formula, symmetry, system, theory, remark, result
magnesium oxide, "Fm3̄m, No. 225", Al_Mg–B_Mg center, HSE06, Al_Mg–B_Mg(-3) can rearrange into a lower defect; Al_Mg–B_Mg(-3) has rearranged away from the named sites; the host may rearrange around Al_Mg–B_Mg(-3); some electrons of Al_Mg–B_Mg(-3) may be the host's own; Al_Mg–B_Mg can rearrange into a lower defect, total magnetic moment in charge state -3 1 μB
IGZO, "P2/m, No. 10", "Al_Ga–Zn_Ga center, chemically ordered alloy", HSE06, -, total magnetic moment in charge state 0 1 μB; total magnetic moment in charge state -1 0 μB
zincblende gallium arsenide, -, Mg_Ga–Si_As center, HSE06, -, total magnetic moment in charge state 0 0 μB; total magnetic moment in charge state -1 1 μB; total magnetic moment in charge state -2 0 μB
wurtzite gallium nitride, "P6₃mc, No. 186", Mn_Ga–V_N center, HSE06, -, total magnetic moment in charge state +3 4 μB; total magnetic moment in charge state +2 3 μB; total magnetic moment in charge state +1 4 μB; total magnetic moment in charge state 0 5 μB; total magnetic moment in charge state -1 4 μB
2H-molybdenum disulfide, "P6₃/mmc, No. 194", V_Mo–V_Mo center, HSE06, v_Mo–v_Mo can rearrange into a lower defect, total magnetic moment in charge state -2 0 μB
diamond-cubic Ge, Fd-3m, Bi on Ge's site, HSE06, -, total magnetic moment in charge state +1 0 μB
c-silicon, -, Bi_Si–Pt_Si center, HSE06, another spin is within 0.1 eV, total magnetic moment in charge state +1 0 μB; total magnetic moment in charge state 0 1 μB
baddeleyite-type hafnium oxide, -, Si_Hf–Oᵢ center, HSE06, -, total magnetic moment in charge state +2 0 μB; total magnetic moment in charge state +1 1 μB; total magnetic moment in charge state 0 0 μB; total magnetic moment in charge state -2 0 μB
rutile germanium dioxide, -, As_Ge–V_Ge center, HSE06, As_Ge–v_Ge(+1) can rearrange into a lower defect; the host may rearrange around As_Ge–v_Ge(+1); As_Ge–v_Ge can rearrange into a lower defect, total magnetic moment in charge state +1 2 μB
ordered Hf₀.₅Zr₀.₅O₂, "Pc, No. 7", "Sc_Hf–Si_Hf center, chemically ordered alloy", HSE06, some electrons of Sc_Hf–Si_Hf(-2) may be the host's own, total magnetic moment in charge state -2 1 μB
m-zirconia, -, C_O–Ga_Zr center, HSE06, the host may rearrange around C_O–Ga_Zr(+5); C_O–Ga_Zr(+5) may not be converged, total magnetic moment in charge state +5 0 μB
wurtzite beryllium oxide, "P6₃mc, No. 186", B_Be–V_Be center, HSE06, -, total magnetic moment in charge state +1 2 μB; total magnetic moment in charge state 0 1 μB; total magnetic moment in charge state -1 0 μB; total magnetic moment in charge state -3 0 μB
low quartz (silica), -, Mg_Si–Naᵢ center, HSE06, -, total magnetic moment in charge state 0 1 μB; total magnetic moment in charge state -1 0 μB
zincblende zinc selenide, "F4̄3m, No. 216", Al_Zn–V_Zn center, HSE06, the host may rearrange around Al_Zn–v_Zn(+1), total magnetic moment in charge state +1 0 μB
carbon, "Fd3̄m, No. 227", Ge_C, HSE06, -, total magnetic moment in charge state 0 0 μB
disilicon dinitride oxide, "Cmc2₁, No. 36", Al_Si–P_Si center, HSE06, -, total magnetic moment in charge state +1 1 μB; total magnetic moment in charge state 0 0 μB; total magnetic moment in charge state -2 0 μB